Crystal	Space group	System	Functional	Remark	Result
LaNaTe2	P-3m1, no. 164	-	AM05	-	mean electron mass 0.69 m_e
Nb6Sr14O29	P1, no. 1	Sr vacancy (VSr), Wyckoff position 1a (0.62, 0.88, 0.24)	r²SCAN with HSE06 band edges	The perfect crystal gains by a distortion that a defect or a carrier set off in another calculation, so it is probably unstable at 0 K, and these numbers are for the undistorted form	zero phonon line (electron capture at charge -1) 3.43 eV; relaxation energy (electron capture at charge -1) 1.67 eV; mean phonon energy (electron capture at charge -1) 57 meV; lower bound on the Huang Rhys factor (electron capture at charge -1) 29.1; classical barrier to nonradiative capture (electron capture at charge -1) 0.46 eV; emission peak if radiative (electron capture at charge -1) 1.76 eV
IrV3Ta2	P63/mmc, no. 194	-	r²SCAN	-	mean Bader basin volume (Ta) 16.2 Å³; mean Bader basin volume (V) 11.8 Å³; mean Bader basin volume (Ir) 22.4 Å³
Mn2NdSi2	I4/mmm, no. 139	-	r²SCAN	-	mean Bader basin volume (Nd) 19.4 Å³; mean Bader basin volume (Mn) 13.9 Å³; mean Bader basin volume (Si) 20.8 Å³
hexagonal Ru(10-10) on a cubic Si(100) substrate	-	-	r²SCAN+rVV10	this method failed a lab check: work of separation	work of separation 4.19 J/m²
SnCaBaBr6	P42nm, no. 102	-	r²SCAN+rVV10	-	mean Bader charge (Ba) 1.58 e; mean Bader charge (Ca) 1.57 e; mean Bader charge (Sn) 1.24 e; mean Bader charge (Br) -0.73 e
IrNiMoSi2	P21/m, no. 11	-	r²SCAN	-	density 9.99 g/cm³; energy above competing phases 79 meV/atom; cohesive energy 5.87 eV/atom; states at Fermi level 0.53 per eV per atom
R-3m ScAlCO(01-12) on Fm-3m BaS(100)	-	-	r²SCAN+rVV10 with HSE06 band edges	-	valence offset (film less substrate) 2.16 eV; conduction offset (film less substrate) 0.260 eV
Nb2LaRbO7(010) slab	Imma, no. 74	terminated by a half layer of Rb, with O beneath	r²SCAN	-	tensile surface stress averaged over directions -0.5 N/m
Sc6BiTe4(001) slab	Cmcm, no. 63	-	r²SCAN	-	surface energy 0.58 J/m2
NiCuS2	Pmn21, no. 31	-	r²SCAN	-	interband ε2 (0.5 eV) 28; interband ε2 (0.75 eV) 29; interband ε2 (1 eV) 28; interband ε2 (1.25 eV) 31; interband ε2 (1.5 eV) 28; interband ε2 (2 eV) 16
Tc3V4Ta(211) slab	Im-3m, no. 229	-	r²SCAN	-	surface energy 3.24 J/m2
SnTiO4	Cmmm, no. 65	-	r²SCAN	-	energy of formation -2.57 eV/atom
TiCu2K2Te4	P42/mcm, no. 132	-	r²SCAN	-	shear modulus 13 GPa; Young's modulus 33 GPa
IrCuF6	P-1, no. 2	-	r²SCAN+U	-	net moment 0.25 μB/atom
Cu2La	P6/mmm, no. 191	-	r²SCAN	-	rms displacement along one axis at 0 K (La) 0.040 Å; rms displacement along one axis at 0 K (Cu) 0.050 Å
CoAsO4	I41md, no. 109	-	r²SCAN+U	-	net moment 0.00 μB/atom
cubic KCl(100) on a tetragonal CoF2(100) substrate, fit 2	-	-	r²SCAN+rVV10	-	work of separation 0.298 J/m²; shortest distance across 2.50 Å; interface dipole -1.39 eV
Fe4Zn5	I4/mmm	-	derived from the RPA on formation and cohesion (on r²SCAN's orbitals)	-	formation energy of a compound per Zn atom by the RPA 0.01 eV
ordered YIr2Ge0.5Si1.5	P-4m2, no. 115	-	r²SCAN	-	permittivity at 633 nm (ε1) -1.2; permittivity at 633 nm (ε2) 18
Cs2NaLuAt6	Fm-3m	-	r²SCAN+rVV10 shifted to the HSE06 gap	-	onset of direct absorption at 10 per μm 3.94 eV; direct absorption at 589 nm 0.00 per μm; efficiency of an ideal solar cell 0.5 μm thick by direct absorption 0.5 %
Mn2CoPt8	C2/m	-	r²SCAN	-	quadrupole coupling size (Co) 43.1 MHz; highest NQR line (Co) 9.15 MHz
AlGaZnTe2Se2	P1, no. 1	-	r²SCAN+rVV10	-	mean Bader basin volume (Zn) 15.8 Å³; mean Bader basin volume (Ga) 16.2 Å³; mean Bader basin volume (Al) 7.3 Å³; mean Bader basin volume (Te) 40.6 Å³; mean Bader basin volume (Se) 34.2 Å³
SnGe8Si3	P3m1	-	WC	doubtful: it includes the strain energy of another functional's geometry	energy of formation 0.06 eV/atom
NiCaCN(100) slab	P4/nmm, no. 129	8.6 Å thick	r²SCAN	-	mean distance to the nearest neighbour 1.759 Å; distance between the film's outermost nuclei 6.977 Å; shortest distance between two atoms 1.251 Å
CdCa5O6	C2/m, no. 12	-	r²SCAN	-	electron mass (at 10° from [10−1]) 0.42 m_e; electron mass (at 10° from [101]) 0.44 m_e; electron mass (along b) 0.45 m_e
TiRu7O16	Immm	-	r²SCAN	may be too low, without LO-TO splitting	highest phonon frequency 729 cm-1
GaY2Si3	Imm2, no. 44	-	r²SCAN	-	mean Bader charge (Y) 1.61 e; mean Bader charge (Ga) -0.66 e; mean Bader charge (Si) -0.85 e
Pd4Ge	P-421c	-	r²SCAN, from the Fermi surface	-	mean plasma frequency 3.53 eV
BiMgLi	Cmmm, no. 65	-	r²SCAN	-	net moment 0.00 μB/atom
C16H16N2O5S	P21	-	r²SCAN+rVV10	-	mean Bader charge (C) 0.19 e; mean Bader charge (H) 0.12 e; mean Bader charge (O) -1.27 e; mean Bader charge (N) -0.81 e; mean Bader charge (S) 2.97 e
PbFe2F8	I-42m	-	r²SCAN+U	-	electron density of states mass 26 m_e; effective density of conduction states at 300 K 3.2e+21 per cm³; distance to the next conduction band of its spin 0.00 eV; hole mass 2.4 m_e; hole density of states mass 8.9 m_e; effective density of valence states at 300 K 6.6e+20 per cm³